{"compound": "NiC4N3", "space_group": "Fmmm, no. 69", "method": "r2SCAN+rVV10", "total (electronic + ionic) dielectric constant": 6.2}